Calculated properties

compound, space group, case, method, result
hafnium diselenide, R3̄m, pressure: 1 GPa, r2SCAN+D3(BJ), lowest optical phonon at the zone centre (negative if imaginary) 106.3 cm⁻¹; mean lattice thermal conductivity at 300 K 9.177 W/(m K); lattice thermal conductivity across the c axis at 300 K 12.35 W/(m K); lattice thermal conductivity along the c axis at 300 K 2.829 W/(m K); mean lattice thermal conductivity at 300 K with a single isotope of each element 9.269 W/(m K)
BiSbTe₅, Cm, -, DFT-LDA, lowest optical phonon at the zone centre (negative if imaginary) 37.95 cm⁻¹
In₂GaAlP₄, Pm, uniaxial [010] strain of -3%, DFT-LDA, lowest optical phonon at the zone centre (negative if imaginary) 48.38 cm⁻¹
In₃AlAs₄, R3m, -, r2SCAN meta-GGA, lowest optical phonon at the zone centre (negative if imaginary) 38.33 cm⁻¹; mean lattice thermal conductivity at 300 K 17.70 W/(m K); lattice thermal conductivity across the c axis at 300 K 20.02 W/(m K); mean lattice thermal conductivity at 300 K with a single isotope of each element 17.73 W/(m K)
TiRh₂, Cmmm, -, PET-OMat-S (machine-learned potential), lowest optical phonon at the zone centre (negative if imaginary) 95.58 cm⁻¹
AuCuHgGeS₄, I4̄, using the AuCuHgSiS₄ cell parameters, r2SCAN meta-GGA, lowest optical phonon at the zone centre (negative if imaginary) -26.11 cm⁻¹
CrB-type niobium monoboride, -, +1.5% equibiaxial strain in (010), DFT (PBEsol), lowest optical phonon at the zone centre (negative if imaginary) 216.3 cm⁻¹
Cs₃SO₄Br, P4̄3m, -, SevenNet-0 (machine-learned potential), lowest optical phonon at the zone centre (negative if imaginary) -55.25 cm⁻¹
NaLuPo₂, R3̄m, -, DFT (PBEsol), lowest optical phonon at the zone centre (negative if imaginary) 69.27 cm⁻¹
MnNi₃S₄, P4̄3m, -0.75% equibiaxial strain in (110), PET-OMat-S (machine-learned potential), lowest optical phonon at the zone centre (negative if imaginary) 109.7 cm⁻¹
CaGaAlS₄, P4/nbm, -, PET-OMAD-S (machine-learned potential), lowest optical phonon at the zone centre (negative if imaginary) 86.98 cm⁻¹
Cd₃ZnS₃Te, Pm, -1% equibiaxial strain in (010), HSE06 hybrid DFT, lowest optical phonon at the zone centre (negative if imaginary) 43.12 cm⁻¹
NaCl-type gallium telluride, -, uniaxial [111] strain of -3%, DFT (PBEsol), lowest optical phonon at the zone centre (negative if imaginary) 89.64 cm⁻¹
SiTe2, Ibam, "+1.5% biaxial strain in the (001) plane, other dimensions held", rVV10, lowest optical phonon at the zone centre (negative if imaginary) 42.26 cm⁻¹
HZO, Pc, -, r2SCAN meta-GGA, lowest optical phonon at the zone centre (negative if imaginary) 125.6 cm⁻¹; mean electronic relative permittivity 4.871; long-wavelength refractive index (mean over directions) 2.207
Cs₂Sb₂OTe₃, P1, -, MACE-MPA-0 (machine-learned potential), lowest optical phonon at the zone centre (negative if imaginary) 20.01 cm⁻¹